Calculated properties

At the r2SCAN level, tetragonal Sn2GeSi (#115) (biaxially strained by +2.4% in the (001) plane) shows an elastic strain energy of 9.311 meV atom⁻¹ and a mean in-plane stress (negative in compression) of 2.203 GPa.